perturbation theory (r2SCAN) run on HgAsP [C222₁], temperature: 600, bands: hse06, carriers: holes, doping: 19 finished: electronic contribution to the dielectric constant as entered in AMSET = 14.3
perturbation theory (r2SCAN) run on CuAu2TaTe4 [P-42c] finished: electronic contribution to the dielectric constant as entered in AMSET = 9.0
perturbation theory (r2SCAN) run on Cd2Zn2Te3Se [C2] finished: electronic contribution to the dielectric constant as entered in AMSET = 7.5
perturbation theory (r2SCAN) run on InAuZn₂Te₄ [Pc], temperature: 300, bands: hse06, carriers: electrons, doping: 19 finished: electronic contribution to the dielectric constant as entered in AMSET = 9.7
perturbation theory (r2SCAN) run on 2H-TaLiSe₂ [P6₃/mmc], temperature: 300, bands: hse06, carriers: holes, doping: 19 finished: electronic contribution to the dielectric constant as entered in AMSET = 11.9
perturbation theory (r2SCAN) run on SbAs [Pnma], temperature: 300, bands: hse06, carriers: electrons, doping: 19 finished: electronic contribution to the dielectric constant as entered in AMSET = 16.9